According to lab measurements, CePdAl has a Sommerfeld coefficient of 270 mJ/(mol K²).